First-principles data

We ran the study of doping limits (r²SCAN, against HSE06's band edges) on SrAu2As4 (Fddd) and found that its n-type doping limit below the conduction band minimum is -0.37 eV. When AgIn2SbTe2 (I-4m2) is calculated with the study of doping limits (r²SCAN+rVV10, against HSE06's band edges), the n-type doping limit below the conduction band minimum is -0.19 eV and the p-type doping limit above the VBM is 0.16 eV.